{"formula": "MgZr3N", "sg": "C2/m, no. 12", "xc": "DFT-r2SCAN", "volume-normalized absorption cross section of a small nanosphere in water (400–700 nm) [μm²/μm³]": 17, "volume-normalized absorption cross section of a small nanosphere in water (700–1350 nm) [μm²/μm³]": 5.2}
{"formula": "Hf2Pt9Cu", "sg": "P4/mmm, no. 123", "xc": "DFT-r2SCAN", "volume-normalized absorption cross section of a small nanosphere in water (400–700 nm) [μm²/μm³]": 10, "volume-normalized absorption cross section of a small nanosphere in water (700–1350 nm) [μm²/μm³]": 4.0}
{"formula": "Nb4ZnC2As", "sg": "P-6m2, no. 187", "xc": "DFT-r2SCAN", "volume-normalized absorption cross section of a small nanosphere in water (400–700 nm) [μm²/μm³]": 12, "volume-normalized absorption cross section of a small nanosphere in water (700–1350 nm) [μm²/μm³]": 4.5}
{"formula": "Zr4RhSi", "sg": "P4/mcc, no. 124", "xc": "DFT-r2SCAN", "volume-normalized absorption cross section of a small nanosphere in water (400–700 nm) [μm²/μm³]": 15, "volume-normalized absorption cross section of a small nanosphere in water (700–1350 nm) [μm²/μm³]": 4.4}
{"formula": "Y6Ag5Zn", "sg": "Cmmm", "xc": "DFT-r2SCAN", "volume-normalized absorption cross section of a small nanosphere in water (400–700 nm) [μm²/μm³]": 30, "volume-normalized absorption cross section of a small nanosphere in water (700–1350 nm) [μm²/μm³]": 8.1}
{"formula": "LaSc3", "sg": "P-6m2", "xc": "DFT-r2SCAN", "volume-normalized absorption cross section of a small nanosphere in water (400–700 nm) [μm²/μm³]": 18, "volume-normalized absorption cross section of a small nanosphere in water (700–1350 nm) [μm²/μm³]": 4.5}
{"formula": "CaNiAl", "sg": "Pnma", "xc": "DFT-r2SCAN", "volume-normalized absorption cross section of a small nanosphere in water (400–700 nm) [μm²/μm³]": 21, "volume-normalized absorption cross section of a small nanosphere in water (700–1350 nm) [μm²/μm³]": 5.5}
{"formula": "GdPdPtIn", "sg": "P63mc", "xc": "DFT-r2SCAN", "volume-normalized absorption cross section of a small nanosphere in water (400–700 nm) [μm²/μm³]": 23, "volume-normalized absorption cross section of a small nanosphere in water (700–1350 nm) [μm²/μm³]": 6.0}